Calculated properties

Within r2SCAN meta-GGA, MoP2 (P-6m2) is found to have a unit cell volume of 49.24 Å³ and a number of formula units Z of 1.
Within r2SCAN+rVV10, AuGe3Te4 (Amm2) is found to have a unit cell volume (16 atoms) of 401.3 Å³ and a volume per atom of 25.08 Å³.
Within SCAN+rVV10, BaSnF6 (Fm-3m) is found to have a unit cell volume of 748.0 Å³ and a number of atoms in the cell of 32.
GaMnRbF6 (Pnma) was studied in r2SCAN meta-GGA, where its unit cell volume equals 527.0 Å³ and its number of formula units Z equals 4.
Al2Sc3Y2N7 (R3m) was studied in GGA-PBEsol, where its unit cell volume (hexagonal axes) equals 472.4 Å³ and its number of formula units Z equals 3.
Nb4VTe4 (P2/m) was studied in r2SCAN meta-GGA, where its unit cell volume equals 426.4 Å³ and its number of formula units Z equals 2.
MoNi (Pm-3m) was studied in EAM (force field), where its unit cell volume equals 27.49 Å³ and its number of atoms in the cell equals 2.
Within GGA-PBE, HfGe2VO8 (C222) is found to have a unit cell volume of 284.4 Å³ and a number of atoms in the cell of 24.
AlLi3 (Pm-3m) was studied in r2SCAN meta-GGA, where its unit cell volume (4 atoms) equals 69.32 Å³ and its volume per atom equals 17.33 Å³.
NiSb (Fm-3m) was studied in DFT-LDA, where its unit cell volume (Z = 4) equals 134.3 Å³.
Rb4CdP2 (R-3m) was studied in SCAN+rVV10, where its unit cell volume (hexagonal axes) equals 829.1 Å³ and its number of atoms in the cell equals 21.
Ge2Sb4Se3Te5 (R3m) was studied in optB88-vdW, where its unit cell volume (hexagonal axes) equals 1251 Å³, its number of formula units Z equals 3 and its volume per atom equals 29.79 Å³.
Cu3BS4 (I-42m) was studied in r2SCAN meta-GGA, where its unit cell volume equals 250.7 Å³ and its number of formula units Z equals 2.
Nb2C (P-3m1) was studied in r2SCAN meta-GGA, where its unit cell volume (Z = 1) equals 42.33 Å³ and its volume per atom equals 14.11 Å³.
Pb6AuBa (P4/mmm) was studied in r2SCAN meta-GGA, where its unit cell volume (Z = 1) equals 269.0 Å³ and its volume per atom equals 33.62 Å³.
Within GGA-PBEsol, Ag3CrS4 (P-43m) is found to have a unit cell volume of 203.8 Å³ and a number of formula units Z of 1.
InLiO2 (R-3m) was studied in r2SCAN meta-GGA, where its unit cell volume (hexagonal axes, Z = 3) equals 162.2 Å³.
In3AlN4 (P-43m) was studied in PET-MAD-S 1.6 (machine-learned potential), where its unit cell volume equals 112.9 Å³ and its number of atoms in the cell equals 8.
TiOs3O8 (Immm) was studied in r2SCAN meta-GGA, where its unit cell volume (Z = 2) equals 256.3 Å³ and its volume per atom equals 10.68 Å³.
Within MACE-MPA-0 (machine-learned potential), pseudocubic In2CdSe4 is found to have a unit cell volume of 215.7 Å³ and a number of atoms in the cell of 7.
LaRuIrP2 (I-4m2) was studied in HSE06 hybrid DFT, where its unit cell volume (10 atoms) equals 176.9 Å³.
orthorhombic FeS2 was studied in HSE06 hybrid DFT, where its unit cell volume equals 81.33 Å³ and its number of formula units Z equals 2.
Within r2SCAN meta-GGA, Bi2AlGa (Pmm2) is found to have a unit cell volume (12 atoms) of 385.8 Å³.
V2AgCuO6 (Immm) was studied in r2SCAN meta-GGA, where its unit cell volume equals 392.6 Å³ and its number of formula units Z equals 4.
Within PET-OMat-S (machine-learned potential), alpha-GeTe (R3m) is found to have a unit cell volume (hexagonal axes) of 170.1 Å³ and a number of atoms in the cell of 6.
HgMg3O4 (Cmmm) was studied in PET-OMAD-S (machine-learned potential), where its unit cell volume equals 172.0 Å³, its number of formula units Z equals 2 and its volume per atom equals 10.75 Å³.
Within TM, Sb2O5 (C2/c) is found to have a unit cell volume (28 atoms) of 323.3 Å³.
Within GGA-PBEsol, IrCuLaP2 (I-4m2) is found to have a unit cell volume (10 atoms) of 162.8 Å³.
Within Stillinger-Weber (force field), Zn3HgSe3Te (P3m1) is found to have a unit cell volume of 201.3 Å³ and a number of formula units Z of 1.
Within r2SCAN meta-GGA, PdZrP (Pnma) is found to have a unit cell volume of 191.0 Å³ and a number of atoms in the cell of 12.
monoclinic CoAs2 was studied in r2SCAN+rVV10, where its unit cell volume (12 atoms) equals 182.2 Å³.
Within r2SCAN meta-GGA, Ag2PoS3 (Cc) is found to have a unit cell volume of 550.8 Å³ and a number of formula units Z of 4.